At the PBEsol+DMFT level, Hf3Pd2Al3 [P-62m] (-2% [1-100] uniaxial strain) shows an electronic specific heat coefficient of 11.096 mJ/(mol K²). According to PBEsol+DMFT, Hf5RhCo4 [P4/mmm] has an electronic specific heat coefficient of 34.69 mJ/(mol K²). At the PBEsol+DMFT level, DyCo3B2 [P6/mmm] shows an electronic specific heat coefficient of 8.526 mJ/(mol K²). At the PBEsol+DMFT level, Hf2NbMn3 [P4/mmm] shows an electronic specific heat coefficient of 24.780 mJ/(mol K²). According to PBEsol+DMFT, FePbGe [Pbcm] has an electronic specific heat coefficient of 56.58 mJ/(mol K²). At the PBEsol+DMFT level, Ba2Nb5O9 [P4/mmm] ((001) plane strained biaxially by +3%) shows an electronic specific heat coefficient of 11.76 mJ/(mol K²). At the PBEsol+DMFT level, NiAs2 [C2/c] (using the PdAs2 cell parameters) shows an electronic specific heat coefficient of 5.415 mJ/(mol K²). According to PBEsol+DMFT, the RhCoZnAl(1 1 0) surface [F-43m] (film 8.2 angstroms in thickness) has an electronic specific heat coefficient of 30.208 mJ/(mol K²). According to PBEsol+DMFT, Ti3Au [P4/mmm] ((001) plane strained biaxially by -1%) has an electronic specific heat coefficient of 15.404 mJ/(mol K²). At the PBEsol+DMFT level, Sc4RuCo [P4/mmm] (+1.5% biaxial strain in the (001) plane, other dimensions held) shows an electronic specific heat coefficient of 17.502 mJ/(mol K²). According to PBEsol+DMFT, RuAg [Pm-3m] has an electronic specific heat coefficient of 10.352 mJ/(mol K²). At the PBEsol+DMFT level, Ta4Co7Ag [R-3m] shows an electronic specific heat coefficient of 51.55 mJ/(mol K²). At the PBEsol+DMFT level, IrNiSe4 [C2/m] shows an electronic specific heat coefficient of 5.988 mJ/(mol K²). According to PBEsol+DMFT, the CoAsS(0 1 0) surface [Pmn21] (film 13.6 angstroms in thickness) has an electronic specific heat coefficient of 2.184 mJ/(mol K²). At the PBEsol+DMFT level, Co3Si [P63/mmc] shows an electronic specific heat coefficient of 22.700 mJ/(mol K²). According to PBEsol+DMFT, the V2CrCo(1 1 0) surface [P4/mmm] (film 4.1 angstroms in thickness) has an electronic specific heat coefficient of 25.712 mJ/(mol K²). At the PBEsol+DMFT level, TiZnGa [P63/mmc] shows an electronic specific heat coefficient of 3.657 mJ/(mol K²). According to PBEsol+DMFT, Mn2CoFe3 [Cmmm] has an electronic specific heat coefficient of 40.302 mJ/(mol K²). According to PBEsol+DMFT, TiGeSe4 [I41/a] has an electronic specific heat coefficient of 3.426 mJ/(mol K²). At the PBEsol+DMFT level, 1T-NbS2 [P-3m1] shows an electronic specific heat coefficient of 4.416 mJ/(mol K²). Experimentally, NbS2 (2H, P63/mmc) has a Sommerfeld coefficient of 18 mJ/(mol K²) (approximate value). According to PBEsol+DMFT, VCo2Ga [Fm-3m] has an electronic specific heat coefficient of 37.308 mJ/(mol K²). At the PBEsol+DMFT level, the D019 TiCo3(10-10) surface (film 8.7 angstroms in thickness) shows an electronic specific heat coefficient of 27.176 mJ/(mol K²). According to PBEsol+DMFT, TiPtAu [I4mm] has an electronic specific heat coefficient of 3.687 mJ/(mol K²). At the PBEsol+DMFT level, YFeSi [P4/nmm] shows an electronic specific heat coefficient of 7.095 mJ/(mol K²).